First-principles data

crystal	method	remark	result
cubic Pd (111) on top of rhombohedral KNdS₂ (0001)	r²SCAN+rVV10	this method failed a lab check: work of separation	work of separation 0.42 J/m²
cubic ScAs (100) on top of orthorhombic LaRhO₃ (001)	r²SCAN+rVV10	this method failed a lab check: work of separation	work of separation 1.57 J/m²
monoclinic Nb₂O₅ (001) on top of orthorhombic Cu₂MgSiS₄ (010)	r²SCAN+rVV10	-	work of separation 0.485 J/m²; shortest distance across 2.00 Å; interface dipole 0.329 eV
orthorhombic ZrGe₂ (021) on top of hexagonal C (0001)	r²SCAN+rVV10	-	work of separation 0.34 J/m²; shortest distance across 3.29 Å; contact potential 0.42 eV